## SrCaLaSbO6 in Pc
r2SCAN results
largest longitudinal e: 0.39 C/m²
largest longitudinal d: 3.2 pC/N
largest shear d: 5.3 pC/N
size of hydrostatic d: 1.1 pC/N
largest longitudinal g: 20.4 mV m/N
largest thickness coupling k2: 0.5 %

## CO2 in Pbcn, at 1 GPa
GLLB-SC results
calculated band gap: 11.2 eV

## V<sub>5</sub>Al<sub>2</sub>C<sub>3</sub> in R-3m, (01-12) surface plane, Al-terminated, with V, V, C and VC beneath
r2SCAN results
work function: 4.3 eV

## HfCuGe<sub>2</sub> in P4/nmm
r2SCAN results
states at the Fermi level per eV per atom of its element (Hf 5d): 0.68
states at the Fermi level per eV per atom of its element (Cu 3d): 0.13
states at the Fermi level per eV per atom of its element (Ge 4s): 0.019
states at the Fermi level per eV per atom of its element (Ge 4p): 0.25